PrZn₅ (space group P6/mmm, hexagonal); r²SCAN; volume-specific absorption cross-section σ_abs/V of a small sphere in H₂O (400–700 nm) 11 μm²/μm³; volume-specific absorption cross-section σ_abs/V of a small sphere in H₂O (700–1350 nm) 5.2 μm²/μm³
Ba₃In₂Al₂ (space group C2/m, monoclinic); r²SCAN; volume-specific absorption cross-section σ_abs/V of a small sphere in H₂O (400–700 nm) 21 μm²/μm³; volume-specific absorption cross-section σ_abs/V of a small sphere in H₂O (700–1350 nm) 6.9 μm²/μm³
La₃Cu₃Al (space group Cmcm, orthorhombic); r²SCAN; volume-specific absorption cross-section σ_abs/V of a small sphere in H₂O (400–700 nm) 24 μm²/μm³; volume-specific absorption cross-section σ_abs/V of a small sphere in H₂O (700–1350 nm) 4.1 μm²/μm³
NiPt₃Ag₂ (space group P3̄m1, trigonal); r²SCAN; volume-specific absorption cross-section σ_abs/V of a small sphere in H₂O (400–700 nm) 20 μm²/μm³; volume-specific absorption cross-section σ_abs/V of a small sphere in H₂O (700–1350 nm) 3.5 μm²/μm³